CaFe2O4-type BaGd₂O₄
functional: PBEsol
remark: without LO-TO splitting
highest zone-center phonon frequency: 553 cm-1